formula	symmetry	method	total magnetic moment per atom [μ_B/atom]
monoclinic cesium indium sulfide Cs3InS3	C2/m	r²SCAN+rVV10	0.00
tetragonal B12 Ba8 S7	P4/mmm	r²SCAN+rVV10	0.00